With G0W0 from r2SCAN (with r2SCAN's spin-orbit coupling added), we obtain for YAlO₃ perovskite a calculated G0W0+SOC direct band gap of 8.35 eV and a lowest direct bandgap relative to the fundamental bandgap (one-shot GW with spin-orbit interaction) of 0.00 eV.